Simulation summary

compound & symmetry & system & functional & remark & result \\
\hline
MgPb3S2Se2 & R-3m & (10-10) surface, 5.9 Å film & AM05 & - & surface electron affinity χ 3.78 eV \\
GeP & - & ultrathin sheet & HLE17 & - & electron affinity χ 5.41 eV \\
Sb2TeSe2 & R-3m & (01-15) facet, top layer Se, then Sb2Te, from the bulk band edges & r2SCAN+rVV10 & - & surface electron affinity χ 4.19 eV \\
Ta2Co2AlSb & I-42d & (101) facet, top layer a half-occupied layer of Co, then TaSb, Co and TaAl, from the bulk band edges & HSE & - & surface electron affinity χ 3.40 eV \\
Er(OH)2Cl & P21/m & (100) surface, ending in O over H, from the bulk band edges & r2SCAN+rVV10 & 4f levels left out & surface electron affinity χ 2.16 eV \\
ordered CdTe0.5Se0.5 & R3m & (11-20) facet, top layer Cd2TeSe, then Cd2TeSe, from the bulk band edges & r2SCAN+rVV10 & - & surface electron affinity χ 4.84 eV \\
PbAlO(BO3) & Pnma & (100) surface, ending in O (out of 3 O) over B, 2 O (out of 3 O) and O, from the bulk band edges & r²SCAN & - & surface electron affinity χ 3.75 eV \\
SrMg2I6 & - & Br-for-I substitution (next to 2 Mg and 1 Sr) in a sheet, 1 of 18 replaced & r²SCAN & - & electron affinity χ 2.68 eV \\
Y3ScO6 & R-3 & (21-34) facet, top layer YO, then YO and O, from the bulk band edges & r²SCAN & - & surface electron affinity χ 0.34 eV \\
PbP7 & P21/c & (100) facet, top layer P, then P and Pb, from the bulk band edges & r²SCAN & - & surface electron affinity χ 4.41 eV \\
MgCd2Te3 & Cmc21 & (110) surface, 9.0 Å film & GAM & - & surface electron affinity χ 3.54 eV \\
ZnScInSe3 & Cmcm & (011) surface, ending in Zn over 2 Se, from the bulk band edges & r2SCAN+rVV10 & - & surface electron affinity χ 3.53 eV \\
Na2UO2(BO3) & Cmcm & (110) facet, top layer O, then O, from the bulk band edges & HSE & - & surface electron affinity χ 2.05 eV \\
BaMgS2 & Pmmn & (001) facet, d_slab = 9.4 Å & mBEEF & - & surface electron affinity χ 1.79 eV \\
LaZnPS & R-3m & (11-20) facet, d_slab = 10.8 Å & r²SCAN & - & surface electron affinity χ 2.71 eV \\
Ca2InRhO6 & P21/c & (001) surface, ending in O over O, InRh, O, O and O, from the bulk band edges & HSE & - & surface electron affinity χ 5.24 eV \\
CoPSe & P213 & (001) surface, 8.3 Å film & r²SCAN & - & surface electron affinity χ 4.86 eV \\
SiSeS & Ima2 & (010) facet, top layer Se, then S, from the bulk band edges & HSE & - & surface electron affinity χ 3.25 eV \\
Na2Tl3Br5 & - & (100)-cut slab, about 13 Å thick, orientation given in the ordered crystal's axes, with indium in place of the outermost thallium & r²SCAN & - & electron affinity χ 3.26 eV \\
Cu2TeSe3 & Cc & (010) surface, 17.1 Å film & TM & - & surface electron affinity χ 4.52 eV \\
PbSb2O6-type CaSb2O6 & P-31m & (10-11) facet, top layer O, then O and Sb, from the bulk band edges & HSE & - & surface electron affinity χ 4.10 eV \\
HfTi2Pd4Sb4 & I-42m & (001) facet, top layer a half-occupied layer of Pd, then Sb, from the bulk band edges & HSE & - & surface electron affinity χ 3.58 eV \\
Ba2ZnSe3 & Pnma & (101) facet, top layer a half-occupied layer of Zn, then 2 Se, from the bulk band edges & r2SCAN+rVV10 & - & surface electron affinity χ 3.19 eV \\
BeGeP2 & I-42d & (001) facet, top layer a half-occupied layer of P, then BeGe, from the bulk band edges & HSE & - & surface electron affinity χ 4.37 eV \\
ordered In0.6Ga0.4Sb & I-4m2 & (100) facet, d_slab = 6.7 Å & r²SCAN & - & surface electron affinity χ 4.49 eV \\
Mg2CdSe3 & Cc & (101) facet, top layer Mg2CdSe3, then Mg2CdSe3, from the bulk band edges & HSE & - & surface electron affinity χ 3.81 eV \\
Nd2TeS2 & P-3m1 & (0001) facet, top layer S, then Nd, from the bulk band edges & HSE & 4f levels left out & surface electron affinity χ 3.79 eV \\
LaZnPO & P4/nmm & (101) surface, ending in P over ZnO, from the bulk band edges & HSE & - & surface electron affinity χ 3.56 eV \\
SrO2 & C2/c & (111) surface, ending in O over Sr, O and O, from the bulk band edges & HSE & - & surface electron affinity χ -0.26 eV \\
CaLaCrWO6 & Pc & (10-1) facet, top layer a half-occupied layer of O, then 2 O, O, CaLaCrW, O and 2 O, from the bulk band edges & HSE & - & surface electron affinity χ 2.88 eV \\
SrBi6O4(PO4)4 & P-1 & (001) surface, ending in Bi over O, from the bulk band edges & HSE & - & surface electron affinity χ 1.68 eV \\
Ga4GeSb2Te & I-42m & (101) facet, top layer a half-occupied layer of Te, then Ga, from the bulk band edges & HSE & - & surface electron affinity χ 4.11 eV \\